Computed values

Q: What does DFT-PBEsol give for Ge4SeS3 (Pm)?
A: The cell volume is 159.3 Å³ and the number of formula units Z is 1.

Task: estimate the PET-OMAD-S (machine-learned potential) result for cubic titanium dihydride.
Answer: cell volume (12 atoms) 83.71 Å³

Q: What does hybrid DFT (HSE06) give for trigonal ordered Mg<sub>0.25</sub>Hg<sub>0.125</sub>Zn<sub>0.625</sub>Te (P3m1)?
A: The cell volume is 495.0 Å³, the number of atoms in the cell is 16 and the volume per atom is 30.94 Å³.

Task: estimate the DFT (r2SCAN) result for Ti2FeCoPt2Al2 (P-4m2).
Answer: cell volume (Z = 1) 111.6 Å³ and volume per atom 13.95 Å³

Q: What does r2SCAN+rVV10 give for orthorhombic Ba<sub>2</sub>ZnS<sub>3</sub> (Pnma)?
A: The cell volume (Z = 4) is 634.1 Å³.

Task: estimate the DFT-PBE result for HfTaSi (Ima2).
Answer: cell volume (Z = 4) 208.3 Å³

Task: estimate the EAM (force field) result for orthorhombic Co<sub>5</sub>Pt<sub>4</sub>Ni (Pmmm).
Answer: cell volume (Z = 1) 124.6 Å³

Task: estimate the r2SCAN+U result for triclinic Ba<sub>2</sub>V<sub>3</sub>F<sub>12</sub> (P-1).
Answer: cell volume (17 atoms) 233.9 Å³ and volume per atom 13.76 Å³

Q: What does vdW-DF2 give for monoclinic CuCd(SeO<sub>3</sub>)<sub>2</sub> (P2<sub>1</sub>/c)?
A: The cell volume (40 atoms) is 628.0 Å³.

Q: What does DFT-PBEsol give for monoclinic Fe<sub>5</sub>Rh (C2/m)?
A: The cell volume is 140.3 Å³ and the number of atoms in the cell is 12.

Q: What does DFT (r2SCAN) give for cubic Sr<sub>2</sub>Ru<sub>3</sub>O<sub>9</sub> (I23)?
A: The cell volume is 760.5 Å³ and the number of atoms in the cell is 56.

Task: estimate the DFT (r2SCAN) result for rhombohedral Ta<sub>4</sub>W<sub>2</sub>C<sub>3</sub>N<sub>3</sub> (R-3m).
Answer: cell volume (hexagonal axes) 384.5 Å³ and number of formula units Z 3

Q: What does DFT-PBE give for CsGeI3 (R3m)?
A: The cell volume (hexagonal axes, 15 atoms) is 686.6 Å³.

Q: What does DFT (LDA) give for Zr2InZn (P4/mmm)?
A: The cell volume (4 atoms) is 75.69 Å³ and the volume per atom is 18.92 Å³.

Q: What does DFT (r2SCAN) give for CuAu-ordered CuGaS2 (P-4m2)?
A: The cell volume is 74.24 Å³ and the number of formula units Z is 1.

Task: estimate the MACE-MPA-0 (machine-learned potential) result for InAu2Sb (P-1).
Answer: cell volume 364.4 Å³, number of atoms in the cell 16 and volume per atom 22.78 Å³

Q: What does r2SCAN+rVV10 give for cubic BiIrO<sub>3</sub> (Fd-3m)?
A: The cell volume is 1060 Å³ and the number of formula units Z is 16.

Task: estimate the DFT-PBEsol result for beta-InCl (Cmcm).
Answer: cell volume (Z = 4) 220.6 Å³

Q: What does r2SCAN+rVV10 give for NbNiAs (Pnma)?
A: The cell volume is 168.0 Å³ and the number of atoms in the cell is 12.

Q: What does DFT (r2SCAN) give for CaZnGa6 (P4/mmm)?
A: The cell volume (Z = 1) is 149.2 Å³ and the volume per atom is 18.65 Å³.

Task: estimate the DFT-PBE result for HfTiSi (P-62m).
Answer: cell volume 155.5 Å³ and number of formula units Z 3

Q: What does DFT (r2SCAN) give for Lu4Nb3VO16 (C2)?
A: The cell volume is 565.9 Å³, the number of atoms in the cell is 48 and the volume per atom is 11.79 Å³.

Task: estimate the PW91 result for cubic NbRu<sub>2</sub>Ir (Fm-3m).
Answer: cell volume (Z = 4) 243.2 Å³ and volume per atom 15.20 Å³

Task: estimate the PET-OMat-S+D3(BJ) (machine-learned potential) result for rhombohedral BTe (R-3m).
Answer: cell volume (hexagonal axes) 243.4 Å³, number of atoms in the cell 12 and volume per atom 20.28 Å³